Calculated properties

Cr(110) on LiNbO3(11−20) (lithium niobate structure) was studied in r²SCAN+rVV10, where its separation between the metal and substrate slabs equals 1.29 angstrom.